Computed values

## Cu5Sc6Si (space group Cmmm, orthorhombic)
r2SCAN results
elastic constant (C11): 169 GPa
elastic constant (C12): 45.6 GPa
elastic constant (C13): 75.3 GPa
elastic constant (C22): 165 GPa
elastic constant (C23): 69.5 GPa
elastic constant (C33): 147 GPa

## TaPd (space group P4/nmm), +1% uniaxial strain along [100]
PBEsol results
density of states within about 0.2 eV of the Fermi level: 0.555 states/eV per atom
mean Fermi velocity: 4.437 10⁵ m/s
energy relative to the unstrained cell: 0.579 meV/atom
uniaxial stress, positive in tension: 1.022 GPa

## HfB12(111)/BaAl2O4(0001) interface
r²SCAN+rVV10 results
remark: this method failed a lab check: work of separation
work of separation: 1.74 J/m²

## La2Au4InSn3 (space group P-4m2)
r2SCAN results
quadrupole coupling size (In): 181 MHz
highest NQR line (In): 30.2 MHz

## BiMg6SbN (space group F-43m, cubic), +2% equibiaxial strain in (001)
LAK results
density of states within about 0.2 eV of the Fermi level: 0.369 states/eV per atom

## KRhH2Cl8 (space group P-1)
r²SCAN+rVV10 results
energy above hull: 75 meV/atom
cohesive energy: 2.71 eV/atom
density: 2.73 g/cm³

## Cu2GeSe3 (space group P31m, trigonal)
HSE06 results
calculated band gap: 0.00 eV
observed: Cu2GeSe3 (tetragonal): band gap 0.79 eV (77 K, photoconductivity)

## SnPtZnLi (space group F-43m, cubic)
PBEsol results
bulk modulus: 109 GPa

## orthorhombic ZnCu2SiSe4, negative charge carriers (e⁻)
r²SCAN + spin-orbit coupling results
Seebeck coefficient at 600 K (doping 1e+18 per cm³): -341 μV/K
Seebeck coefficient at 600 K (doping 1e+19 per cm³): -162 μV/K
Seebeck coefficient at 600 K (doping 1e+20 per cm³): -77 μV/K

## CrS2 (space group Fd-3m, cubic)
r²SCAN + spin-orbit coupling results
spin magnetisation: 0.45 T

## CoFe2Ge (space group P4/mmm, tetragonal)
r2SCAN results
plasma frequency: 6.28 eV
rms Fermi velocity: 5.50 ×10⁵ m/s
resistivity times mean free path: 8.23 ×10⁻¹⁶ Ω m²
lowest plasma frequency: 6.22 eV
highest plasma frequency: 6.32 eV
resistivity times mean free path along best axis: 8.11 ×10⁻¹⁶ Ω m²

## MgO, Al substituting for Mg, at the chemical potential limit most favorable to the defect
r²SCAN with HSE06 band edges results
remark: further charges may be stable
formation energy with Fermi level in mid gap: -0.72 eV

## C14 Laves phase Mg2Ba, Ca substituting for Ba, 1/12 substitution
PBEsol results
density of states within about 0.4 eV of the Fermi level: 0.829 states/eV per atom

## Sr3AlO (space group Pm-3m)
r2SCAN results
volume: 27.6 Å³/atom

## GaZrSi2 (space group Cmmm, orthorhombic)
r2SCAN results
volume: 17.4 Å³/atom

## spinel Fe2ZnO4
LAK results
spin moment of Fe: 4.00 μB
spin moment of O: 0.32 μB
observed: ordered moment 4 μB (spinel, for Fe, extrapolated to 0 K)